DFT results

## monoclinic C10H14Cu2I2N4Se2 [P2_1/c]
r2SCAN+rVV10 results
K/μ: 1.82
P-wave velocity V_P: 3.28 km s⁻¹
transverse sound velocity: 1.85 km s⁻¹
mean sound speed: 2.05 km s⁻¹
Debye temperature: 269 K
theoretical minimum κ_L: 0.75 W m⁻¹ K⁻¹

## orthorhombic Er1 Ni1 Sn1 [Pnma]
r2SCAN results
plasma frequency ω_p: 3.63 eV
square root of the mean-square Fermi velocity: 4.49 ×10⁵ m/s
bulk resistivity × electron mean free path: 17.6 ×10⁻¹⁶ Ω m²
minimum plasma energy ħω_p: 3.24 eV
Drude plasma energy (maximum over directions): 4.31 eV
ρλ along the most favorable axis: 12.2 ×10⁻¹⁶ Ω m²

## monoclinic Ge1 Mn3 Na3 O8 [C2/m]
r2SCAN+U results
CBM effective mass: 1.90 mₑ

## Ruddlesden–Popper Sr3Ti2O7 [I4/mmm]
Boltzmann equation in r2SCAN+U results
proportion of κ_lat due to intermode phonon tunnelling at 300 K (Boltzmann transport, r²SCAN+U): 14.66 %
ratio of maximum to minimum directional lattice thermal conductivity at 300 K from the Boltzmann transport equation with r2SCAN+U: 1.88
lowest directional κ_L at 300 K (r2SCAN+U, phonon BTE): 3.22 W m⁻¹ K⁻¹
mean relative phonon linewidth at 300 K (BTE, r2SCAN+U): 3.87 %
isotropically averaged lattice contribution to the thermal conductivity at 300 K (DFT+U, r2SCAN functional): 5.12 W m⁻¹ K⁻¹

## tetragonal Ba1 Ge1 P1 Rh2 [I4mm]
WC results
DOS within ~0.2 eV of E_F: 0.415 states/eV per atom

## tetragonal Cu4 Pt1 Rh1(110) slab [P4/mmm], 3.8 Å thick film
PBEsol results
work function φ: 5.22 eV

## orthorhombic Si6 Ta1 Zr2 [C222]
PET-OMat-S (machine-learned potential) results
Voigt–Reuss–Hill shear modulus: 97.24 GPa
Young's modulus (Voigt–Reuss–Hill average): 236.0 GPa
Poisson's ratio from the Hill-averaged bulk and shear moduli: 0.213
longitudinal sound speed in the polycrystalline material: 6.594 km s⁻¹
v_t (polycrystal): 3.981 km s⁻¹
Debye temperature from elastic wave velocities: 520.1 K

## cubic As1 In4 Sb3 [P-43m]
r2SCAN+rVV10 results
solar absorptivity of the opaque material: 61 %
visible light transmittance of a 10 nm film: 34 %
average imaginary part of the interband relative permittivity (800–2500 nm): 3.4